DFT results

## orthorhombic P2W (Cmce, no. 64)
rev-vdW-DF2 results
heat of formation: 0.11 eV atom⁻¹

## Cs8Au3Br4Cl (R-3m)
r2SCAN+rVV10 results
heat of formation: -1.37 eV atom⁻¹

## monoclinic ClO4PrS (P2_1/c, no. 14)
r2SCAN results
heat of formation: -2.39 eV atom⁻¹

## tetragonal Al2Pd2Zn (P4/mbm, no. 127)
r2SCAN results
heat of formation: -0.66 eV atom⁻¹

## V5O6 (P3112)
r2SCAN results
heat of formation: -2.46 eV atom⁻¹

## orthorhombic AgMg5Rh2 (Pbam, no. 55)
r2SCAN results
heat of formation: -0.30 eV atom⁻¹

## orthorhombic Mg3S4Ta (Cmmm, no. 65)
HSE06 results
remark: doubtful: it includes the strain energy of another functional's geometry
heat of formation: -1.11 eV atom⁻¹

## Zr4Mo (I4/m)
PBEsol results
heat of formation: -0.03 eV atom⁻¹

## cubic Cu7Ga (Fm-3m, no. 225)
PBEsol results
heat of formation: -0.06 eV atom⁻¹

## orthorhombic CIN (Pmmn, no. 59)
SevenNet-l3i5+D3(BJ) (machine-learned potential) results
remark: doubtful: it relaxed to a cell whose proportions differ from the given one's by over 8%
heat of formation: 0.35 eV atom⁻¹
observed: CIN (R3m): formation enthalpy = 38.3 kcal/mol (298 K, alkaline hydrolysis calorimetry)

## cubic HfRuTe (F-43m, no. 216)
r2SCAN results
heat of formation: -0.72 eV atom⁻¹

## orthorhombic MgNiP (Pnma, no. 62)
r2SCAN results
heat of formation: -0.65 eV atom⁻¹

## inyoite (CaB3O3(OH)5·4H2O)
revPBE results
remark: it relaxed far from the starting structure
heat of formation: -1.44 eV atom⁻¹

## hexagonal C2PbTi3 (P6_3/mmc, no. 194)
r2SCAN results
heat of formation: -0.81 eV atom⁻¹

## monoclinic BPd3Zn (Cc, no. 9)
r2SCAN results
heat of formation: -0.35 eV atom⁻¹

## tetragonal Gd2NbO5 (P4mm, no. 99)
r2SCAN results
heat of formation: -3.27 eV atom⁻¹

## orthorhombic GeNi2P (Pnma, no. 62)
r2SCAN results
heat of formation: -0.38 eV atom⁻¹

## orthorhombic MnO7SbY2 (Imma, no. 74)
r2SCAN+U results
heat of formation: -2.88 eV atom⁻¹

## KSnAlF6 (P1)
AM05 results
remark: doubtful: it includes the strain energy of another functional's geometry
heat of formation: -2.88 eV atom⁻¹

## monoclinic AuIrTi (C2/m, no. 12)
r2SCAN results
heat of formation: -0.59 eV atom⁻¹

## tetragonal SiTiZr (I4/mmm, no. 139)
LDA results
remark: doubtful: it includes the strain energy of another functional's geometry
heat of formation: -0.82 eV atom⁻¹

## C10H19N2O4P (P21)
r2SCAN+rVV10 results
heat of formation: -0.40 eV atom⁻¹

## rhombohedral AuIrNb3V3 (R3, no. 146)
PET-OMat-S (machine-learned potential) results
heat of formation: -0.21 eV atom⁻¹

## tetragonal AsI2NZn4 (I-4, no. 82)
r2SCAN results
heat of formation: -0.36 eV atom⁻¹

## Ba4SnSbO (Cmcm)
r2SCAN+rVV10 results
heat of formation: -1.55 eV atom⁻¹

## monoclinic Ag4Al7Ca3 (C2/m, no. 12)
r2SCAN results
heat of formation: -0.29 eV atom⁻¹

## hexagonal AuGeMn4N2 (P-6m2, no. 187)
r2SCAN results
heat of formation: -0.40 eV atom⁻¹

## cubic BaO3Sn (Pm-3m, no. 221)
SCAN results
heat of formation: -2.45 eV atom⁻¹

## rhombohedral AgCa2I6Li (R3, no. 146)
PBEsol results
heat of formation: -1.41 eV atom⁻¹

## orthorhombic OSbSc4Sn (Cmcm, no. 63)
r2SCAN results
heat of formation: -1.50 eV atom⁻¹

## hexagonal B6W2Y (P6/mmm, no. 191)
OFR2 results
heat of formation: -0.30 eV atom⁻¹

## Heusler GaPd2Sc
r2SCAN results
heat of formation: -0.88 eV atom⁻¹